[DFT-PBEsol] NbCu2Al (P63/mmc, #194): lowest optical phonon at the zone centre (negative if imaginary) = 124.3 cm⁻¹, resistivity from phonons at 300 K (in the basal plane) = 40.08 μΩ cm, resistivity from phonons at 300 K (along c) = 18.04 μΩ cm, electron-phonon coupling constant λ = 0.128, electrons' mean free path at 300 K = 11.93 nm
[DFT-PBEsol] Ti3HfIn2 (P4/mmm, #123): lowest optical phonon at the zone centre (negative if imaginary) = 68.44 cm⁻¹, resistivity from phonons at 300 K (in the basal plane) = 24.78 μΩ cm, electron-phonon coupling constant λ = 0.352, electrons' mean free path at 300 K = 4.573 nm
[DFT (LDA)] stannite Cu2ZnGeSe4 (I-42m), -2.4% uniaxial strain along [100]: lowest optical phonon at the zone centre (negative if imaginary) = 61.33 cm⁻¹
[DFT-PBEsol] Sr3PdAs4 (Immm, #71), +1.2% biaxial strain in the (001) plane: lowest optical phonon at the zone centre (negative if imaginary) = 51.36 cm⁻¹
[rVV10] 2H-NbS2, +3% uniaxial strain along [11-20], other dimensions held: lowest optical phonon at the zone centre (negative if imaginary) = 30.56 cm⁻¹
[DFT-r2SCAN] pyrochlore Lu2V2O7, at 3 GPa: lowest optical phonon at the zone centre (negative if imaginary) = -50.45 cm⁻¹
[DFT-PBEsol] BaLaZn2Si2 (P-3m1, #164), +2% biaxial strain in the (0001) plane: lowest optical phonon at the zone centre (negative if imaginary) = 71.17 cm⁻¹
[DFT-PBEsol] Ca3Cu3As2Sb (P-62m, #189): lowest optical phonon at the zone centre (negative if imaginary) = 73.23 cm⁻¹
[DFT-PBEsol] Ag2CoSn (P63/mmc, #194): lowest optical phonon at the zone centre (negative if imaginary) = -41.61 cm⁻¹
[DFT-HSE06] NbAgRu (P63/mmc, #194): lowest optical phonon at the zone centre (negative if imaginary) = -77.22 cm⁻¹
[r²SCAN+D3(BJ)] NbSnS2Se2 (P-6m2), at 2 GPa: lowest optical phonon at the zone centre (negative if imaginary) = 29.58 cm⁻¹
[SOGGA] YTiInGa (F-43m, #216) (remark: not the ground state): lowest optical phonon at the zone centre (negative if imaginary) = 136.1 cm⁻¹